First-principles data

We ran DFT (r2SCAN) on Y<sub>3</sub>MgAg (Cmcm) and found that its density of states at the Fermi energy is 0.90 per eV per atom.
We ran DFT (r2SCAN) on Ni<sub>3</sub>Zn<sub>2</sub>Ge (Cmmm) and found that its density of states at the Fermi energy is 0.49 per eV per atom.
When Ag<sub>8</sub>AuF<sub>6</sub> (P-3) is calculated with DFT (r2SCAN), the density of states at the Fermi energy is 0.11 per eV per atom.
We ran DFT (r2SCAN) on YScFe<sub>4</sub>B<sub>4</sub> (P4/mmm) and found that its density of states at the Fermi energy is 0.34 per eV per atom.